DFT results

DFT (r2SCAN) gives Ca3S2F2 (space group R-3m) a total magnetic moment per formula unit of 0.00 Bohr magnetons.
DFT (r2SCAN) predicts that Cs3ErAs2 (space group Pccm, orthorhombic) (remark: 4f moments left out) has a total magnetic moment per formula unit of 0.00 Bohr magnetons.
DFT (r2SCAN) predicts that FeSb3O7 (space group P2_1, monoclinic) has a total magnetic moment per formula unit of 0.00 Bohr magnetons.
DFT (r2SCAN) predicts that Mo6Os7Ir2N3 (space group Cm, monoclinic) has a total magnetic moment per formula unit of 0.00 Bohr magnetons.
hybrid DFT (HSE06) gives MnCu5Al (space group P4/mmm, tetragonal) (remark: not the ground state) a total magnetic moment per formula unit of 0.00 Bohr magnetons.
r²SCAN+D4 predicts that Ru2MnGe (space group Fm-3m, cubic) (remark: in its own antiferromagnetic order) has a total magnetic moment per formula unit of 0.00 Bohr magnetons.
r²SCANh gives silicon carbide (space group P6_222, hexagonal) a total magnetic moment per formula unit of 0.00 Bohr magnetons.
DFT-PBEsol predicts that ReNiSn (space group P-43m, cubic) has a total magnetic moment per formula unit of 0.19 Bohr magnetons.
TPSS predicts that CrFeAl2Ge2 (space group P-4m2, tetragonal) (remark: another spin order may be lower) has a total magnetic moment per formula unit of 2.89 Bohr magnetons.
PBEsol+SOC predicts that Er3GaO (space group Pm-3m, cubic) (remark: another spin order may be lower) has a total magnetic moment per formula unit of 6.83 Bohr magnetons.
DFT (r2SCAN) predicts that CeEuRu6B4 (space group Pmmm, orthorhombic) has a total magnetic moment per formula unit of 5.94 Bohr magnetons.
r²SCAN+rVV10 predicts that Fe2PtPdNi2 (space group P4/mmm, tetragonal) (remark: another spin order may be lower) has a total magnetic moment per formula unit of 8.25 Bohr magnetons.
DFT (r2SCAN) predicts that Mg2Ta7V2Be32C26 (space group R3m, rhombohedral) has a total magnetic moment per formula unit of 0.00 Bohr magnetons.
r²SCAN+rVV10 gives FeIn24Si11S36 (space group P1, triclinic) (remark: the magnetic order is undecided) a total magnetic moment per formula unit of 4.00 Bohr magnetons.
rev-vdW-DF2 gives Mo2VS4Se2 (space group P3m1, trigonal) a total magnetic moment per formula unit of 0.79 Bohr magnetons.
optPBE-vdW predicts that MnRuFeAl (space group F-43m) (remark: not the ground state) has a total magnetic moment per formula unit of 2.04 Bohr magnetons.
DFT (r2SCAN) gives ZrRuBi (space group F-43m, cubic) a total magnetic moment per formula unit of 0.00 Bohr magnetons.
DFT-PBE predicts that YZrAs (space group P4/nmm, tetragonal) has a total magnetic moment per formula unit of 0.00 Bohr magnetons.
DFT-PBEsol predicts that Ru2Co2PdNi3 (space group Pmm2, orthorhombic) (remark: doubtful; another spin order may be lower) has a total magnetic moment per formula unit of 5.19 Bohr magnetons.
r²SCAN+rVV10 gives BaZnSb2 (space group P4/nmm) a total magnetic moment per formula unit of 0.00 Bohr magnetons.
r²SCAN+rVV10 predicts that Na4MgGe2Se6 (space group C2, monoclinic) has a total magnetic moment per formula unit of 0.00 Bohr magnetons.
r²SCAN+U+rVV10 predicts that CoPtCl6 (space group C2/c, monoclinic) has a total magnetic moment per formula unit of 0.00 Bohr magnetons.
DFT (r2SCAN) gives Ti2O2N (space group R-3m, rhombohedral) (remark: the magnetic order is undecided) a total magnetic moment per formula unit of 0.66 Bohr magnetons.
r²SCAN+rVV10 gives FePd8 (space group I4/mmm, tetragonal) a total magnetic moment per formula unit of 6.30 Bohr magnetons.